DFT results

We ran r2SCAN meta-GGA on Ca4ScNb3N8 (R-3m) and found that its mean Bader basin volume (Ca) is 11.3 Å³, its mean Bader basin volume (Sc) is 8.7 Å³, its mean Bader basin volume (Nb) is 10.7 Å³ and its mean Bader basin volume (N) is 13.8 Å³.
When K2CoSe2 (Ibam) is calculated with HSE06 hybrid DFT, the electronic permittivity is 4.09, the refractive index is 2.02, the birefringence is 0.260, the reflectance below the gap is 0.114 and the electronic polarisability is 17.1 Å³ per formula unit.
When C1 Cu1 Li1 O3 (P2$_{1}$/c) is calculated with r2SCAN meta-GGA, the energy above hull is 35 meV/atom, the cohesive energy is 5.06 eV/atom and the density is 3.72 g/cm³.
We ran r2SCAN meta-GGA on MgHfCoRh (P4mm) and found that its log moment slope with log volume is 2.49 and its hydrostatic bulk modulus is 123 GPa.
We ran r2SCAN meta-GGA on the (110) surface of YCo2B2C (I4/mmm) and found that its surface energy is 1.81 J/m2.
When a-C$_{80}$H$_{20}$ (mass density 2.340 g cm⁻³) is calculated with r2SCAN+rVV10 (remark: a learned potential made the glass), the harmonic heat capacity (100 K) is 0.125 J/(g K), the harmonic heat capacity (150 K) is 0.273 J/(g K), the harmonic heat capacity (200 K) is 0.446 J/(g K), the harmonic heat capacity (250 K) is 0.627 J/(g K), the harmonic heat capacity (300 K) is 0.807 J/(g K) and the harmonic heat capacity (400 K) is 1.13 J/(g K).
We ran r2SCAN meta-GGA on LiBa2ReN4 (P21/m) and found that its mean Bader charge (Li) is 0.88 e, its mean Bader charge (Ba) is 1.47 e, its mean Bader charge (Re) is 2.17 e and its mean Bader charge (N) is -1.50 e.
When In1 Mn1 Sc1 Se3 (P2$_{1}$/m) is calculated with r2SCAN+rVV10, the distance to the next valence band of its spin is 0.27 eV.